First-principles data

compound; space group; case; measured; functional; remark; result
P-62m TaN(10-11) on I41/a SrMoO4(001); -; -; -; r²SCAN+rVV10 with HSE06 band edges; this method failed a lab check: a barrier's change between two metals on one substrate; "electron Schottky barrier 0.81 eV; hole Schottky barrier 4.37 eV"
Zr2Ni9In; P4/mmm; -; -; r2SCAN; -; "Bader volume averaged over Zr sites 12.0 Å³; Bader volume averaged over Ni sites 12.7 Å³; Bader volume averaged over In sites 14.1 Å³"
monoclinic NdCd4O(BO3)3; Cm, #8; (111) surface plane; -; r2SCAN; -; surface energy γ 0.9 J/m²
tetragonal Zn4SiP4; P-4m2, #115; -; -; r2SCAN; -; "ρ 4.14 g/cm3; formation energy ΔEcp relative to the most competing phases 57 meV atom⁻¹; E_coh 2.95 eV atom⁻¹; DOS(EF) 0.01 per eV per atom"
orthorhombic RbErZnTe3; Cmcm, #63; for T = 300 K; -; r²SCAN+rVV10; -; "cubic anharmonic force as a percentage of the harmonic force at classical thermal displacements 22; percent 4-phonon contribution to τ⁻¹ of heat-carrying phonons 12; coherence contribution to lattice thermal conductivity in percent 7"
hexagonal Mg2Ag; P-62m, #189; -; -; r2SCAN; -; "spectral position of the reflectivity minimum 720 nm; reflectance at the dip minimum 70 %"
Pd3Bi2S2; I213; -; -; r²SCAN + SOC; The undoped crystal's own electrons and holes change the coefficient by 10 μV/K or more up to 10²¹ per cm³ at 300 K, up to 10²¹ at 600 K and up to 10²¹ at 900 K, and the second set's often at heavier doping and lower temperature too. Those values, of which some even have their sign reversed, hang on the overlap, and on giving electrons and holes the same relaxation time. r2SCAN can close a real gap; "intrinsic Seebeck coefficient at 300 K -2 μV K⁻¹; intrinsic Seebeck coefficient at 600 K -4 μV K⁻¹; intrinsic Seebeck coefficient at 900 K -5 μV K⁻¹"
orthorhombic Ta4NbRh; Cmmm, #65; -; -; r2SCAN; -; "electric field gradient Vzz at Nb -9.65 ×10²¹ V/m²; asymmetry parameter of the electric field gradient at Nb 0.04; magnitude of e²qQ/h at the Nb site 74.7 MHz; highest nuclear quadrupole resonance frequency of niobium 12.4 MHz; electric field gradient Vzz at Rh 6.13 ×10²¹ V/m²; asymmetry parameter of the electric field gradient at Rh 0.58"
c-BN; -; O incorporated on the N sublattice (ON); BN (hexagonal, P63/mmc): defect level below the conduction band = 0.56 eV (for O, donor, O on N site, temperature-dependent resistivity); DD-RSH-CAM; further charges may be stable; "(+1/0) defect level above the top of the valence band 5.97 eV; (+1/0) defect level below the bottom of the conduction band 0.59 eV; (0/-1) defect level above the top of the valence band 6.40 eV; (0/-1) defect level below the bottom of the conduction band 0.16 eV"
Ag2Bi2S3Cl2; P-1; -; -; r²SCAN shifted to the HSE06 gap + SOC; -; "calculated energy difference ΔE (absorption onset minus band gap) 0.22 eV; photon energy hν at the 10 per micron onset of direct absorption 2.89 eV; coefficient of direct absorption for 589 nm light 0.00 per μm; ideal solar cell efficiency for a 0.5 μm thick absorber with direct absorption only 13.6 %"
trigonal NiInPuO6; P-31c, #163; -; -; r²SCAN+U; -; "Ni-site μ_spin magnitude (incl. SOC) 1.66 Bohr magnetons; Pu-site μ_spin magnitude (incl. SOC) 1.07 Bohr magnetons"
monoclinic Hf2Ti4Sn3N3; C2/c, #15; -; -; r2SCAN; -; ρλ product along the least favorable axis 32.1 ×10⁻¹⁶ Ω m²
orthorhombic Sr2Pb; Pnma, #62; -; -; r2SCAN; -; energy offset between the first and second valence bands 0.17 eV
trigonal Hf2SnS2Se4; P3m1, #156; at a pressure of 2 GPa; -; HSE06+D3; -; relative change in volume ΔV/V0 -6.894 %
tetragonal NaAlGe; P4/nmm, #129; -; -; r²SCAN+rVV10; -; cohesion energy 3.23 eV atom⁻¹
monoclinic Bi2Te3; C2/m, #12; -; Bi2Te3 (tetradymite, R-3m): electron mass = 0.58 m_e (density-of-states); HSE06 + SOC; -; conduction-band effective mass 0.13 m_e
monoclinic Na3CeSc2S6; C2/m, #12; -; -; HSE06; -; calculated smallest direct gap 2.59 eV
α′-FeCo; -; (110) surface plane; -; r2SCAN; -; work function Φ 4.9 eV
AgCd2GaS4; Pmn21; -; -; r2SCAN; -; bulk modulus B 63 GPa
ZnInGaSeS3; P1; -; -; r2SCAN; -; "max. EO coefficient rij 3.99 pm/V; largest product of the cubed refractive index and the Pockels coefficient 54.5 pm/V; highest n³r normalized by the relative permittivity in the field direction 5.94 pm/V"
Rb3Hg2ZnF9; P-3m1; -; -; r2SCAN; -; "Rb 4p orbital occupancy per atom 6.0; band center ε_4p − E_VBM of occupied Rb states -8.73 eV; Hg 5d orbital occupancy per atom 9.9; band center ε_5d − E_VBM of occupied Hg states -4.40 eV; Zn 3d orbital occupancy per atom 9.9; band center ε_3d − E_VBM of occupied Zn states -3.53 eV"
CdZn3Se4; P-4m2; F on Se's site, site 2g at 0 0.5 0.14; -; r²SCAN+rVV10 with HSE06 band edges; further charges may be stable; "ZPL (h⁺ capture at q = -1) 1.27 eV; relaxation energy E_rel (hole capture, initial charge -1) 0.47 eV; average phonon energy ⟨ħω⟩ for hole trapping at a defect of charge -1 20 meV; lower limit on the Huang–Rhys factor for hole capture by a center of charge -1 23.7; classical hole capture barrier (q = -1) 0.35 eV; PL band maximum ħω_max for radiative capture of a VBM hole in charge state -1 0.80 eV"
hexagonal YRu3B2; P6/mmm, #191; -; -; r²SCAN+rVV10; -; "G-modulus 114 GPa; elastic modulus 297 GPa"
tetragonal YTaIr2Al; I-4m2, #119; -; -; r2SCAN; -; "perceptual lightness L* 73; a* coordinate in CIELAB color space -1; CIELAB yellow-blue coordinate b* 1; C* (CIELAB color) 1"